DFT results

Calculations on amorphous Si50B22Zn18Al10 oxide with r²SCAN+rVV10 (remark: a learned potential made the glass; the cells have voids) yield a harmonic heat capacity (500 K) of 0.906 J/(g K) and a harmonic heat capacity (600 K) of 0.964 J/(g K). With r²SCAN+rVV10, we obtain for TaTi2Te6 (C2/m) a bulk modulus of 32 GPa. Calculations on Al2Ir4FeB(108) (Amm2) with r2SCAN yield a surface energy of 2.04 J/m2. With r2SCAN, we obtain for ScY2Si2 (P4/mbm) a log moment slope with log volume of 0.80 and a hydrostatic bulk modulus of 85.9 GPa.